{"formula": "ScW2Mo8", "sg": "C2/m", "xc": "DFT (r2SCAN)", "DOS at the Fermi level [per eV per atom]": 0.50}
{"formula": "Sc₂GeSe₄", "sg": "C2/m", "xc": "mTASK", "hole effective mass (harmonic mean over directions) [m0]": 0.691}
{"formula": "CaAg₂O₄ (calcium silver oxide)", "sg": "I4₁/a", "case": "O self-interstitial (Oᵢ)", "xc": "r²SCAN with HSE06 band edges", "zero-phonon line energy E_ZPL for capture of an electron by the defect with charge +1 [eV]": 1.61, "reorganisation energy λ for electron capture by a centre of charge +1 [eV]": 0.20, "mean phonon energy Eph for capture of an electron by the +1 charge state [meV]": 52, "S (Huang–Rhys, lower bound) for e⁻ capture at q = +1": 3.7, "classical ΔEb for nonradiative electron capture at charge +1 [eV]": 2.54, "luminescence band maximum for radiative capture of an electron by the defect with charge +1 [eV]": 1.41}
{"formula": "a-GeTe (atomic ratio Ge:Te = 45:55)", "xc": "r²SCAN+rVV10", "remark": "a learned potential made the glass", "cv (harmonic, 100 K) [kJ/(kg K)]": 0.192, "cv (harmonic, 150 K) [kJ/(kg K)]": 0.217, "cv (harmonic, 200 K) [kJ/(kg K)]": 0.227, "cv (harmonic, 250 K) [kJ/(kg K)]": 0.232, "cv (harmonic, 300 K) [kJ/(kg K)]": 0.235, "cv (harmonic, 400 K) [kJ/(kg K)]": 0.238}